Computed values

crystal  symmetry  theory  result
InMo4O6  P4/mbm, tetragonal  r2SCAN meta-GGA  nearest-neighbour bond length d(Mo–O) 2.04 Å; nearest-neighbour bond length d(In–O) 2.40 Å
YAgOS  Pcca, orthorhombic  r2SCAN meta-GGA  nearest-neighbour bond length d(Y–O) 2.23 Å; nearest-neighbour bond length d(Ag–S) 2.48 Å
CaLaO(BO3)  Pnma, orthorhombic  r2SCAN meta-GGA  nearest-neighbour bond length d(B–O) 1.39 Å; nearest-neighbour bond length d(Ca–O) 2.21 Å; nearest-neighbour bond length d(La–O) 2.32 Å
TlAs4O6Br  P6/mmm, hexagonal  r²SCAN+rVV10  nearest-neighbour bond length d(As–O) 1.80 Å; nearest-neighbour bond length d(Tl–O) 3.11 Å; nearest-neighbour bond length d(As–Br) 3.55 Å
SrCmN2  R-3m  r2SCAN meta-GGA  minimum Cm–N interatomic distance 2.43 Å; nearest-neighbour bond length d(Sr–N) 2.70 Å
MgCrSi2O6  Pbca, orthorhombic  r²SCAN+U  nearest-neighbour bond length d(Si–O) 1.60 Å; nearest-neighbour bond length d(Cr–O) 2.03 Å; nearest-neighbour bond length d(Mg–O) 2.04 Å
ZnMnAlS4  Imma, orthorhombic  r2SCAN meta-GGA  nearest-neighbour bond length d(Zn–S) 2.32 Å; nearest-neighbour bond length d(Al–S) 2.39 Å; nearest-neighbour bond length d(Mn–S) 2.42 Å
BaAcMnN4  P2_1/m, monoclinic  r2SCAN meta-GGA  nearest-neighbour bond length d(Mn–N) 1.67 Å; nearest-neighbour bond length d(Ac–N) 2.59 Å; nearest-neighbour bond length d(Ba–N) 2.74 Å
LiVO2F2  P2_1/m, monoclinic  r2SCAN meta-GGA  nearest-neighbour bond length d(V–O) 1.58 Å; nearest-neighbour bond length d(V–F) 1.88 Å; nearest-neighbour bond length d(Li–F) 1.98 Å
Fe5RuAl6  P2/m  r2SCAN meta-GGA  dNN(Fe–Fe) 2.44 Å; nearest-neighbour bond length d(Fe–Al) 2.45 Å; nearest-neighbour bond length d(Ru–Al) 2.49 Å
Mn3Ta2O8  I41/a  r²SCAN+U  nearest-neighbour bond length d(Ta–O) 1.93 Å; nearest-neighbour bond length d(Mn–O) 2.00 Å
Ca4Fe9O17  C2, monoclinic  r2SCAN meta-GGA  nearest-neighbour bond length d(Fe–O) 1.86 Å; nearest-neighbour bond length d(Ca–O) 2.26 Å
Hg2CrTa2S6  C2/m  r²SCAN+rVV10  nearest-neighbour bond length d(Cr–S) 2.40 Å; nearest-neighbour bond length d(Ta–S) 2.45 Å; dNN(Hg–Hg) 3.28 Å
Gd2TiMoO8  I-4, tetragonal  r2SCAN meta-GGA  nearest-neighbour bond length d(Mo–O) 1.78 Å; nearest-neighbour bond length d(Ti–O) 1.85 Å; nearest-neighbour bond length d(Gd–O) 2.37 Å
Y4CoBi  P2_1/c, monoclinic  r2SCAN meta-GGA  nearest-neighbour bond length d(Y–Co) 2.81 Å; nearest-neighbour bond length d(Y–Bi) 3.17 Å
YPt2GeSi  P4/nmm, tetragonal  r2SCAN meta-GGA  nearest-neighbour bond length d(Pt–Si) 2.34 Å; nearest-neighbour bond length d(Pt–Ge) 2.53 Å; nearest-neighbour bond length d(Y–Pt) 3.19 Å